Computed values

BaRuAsO6 [P312] was studied in GAM (remark: not the ground state), where its unit cell volume (Z = 1) equals 133.4 Å³.
Within r2SCAN, K2CaTa2O7 [I4/mmm] is found to have a volume of the unit cell of 339.3 Å³ and a number of formula units Z of 2.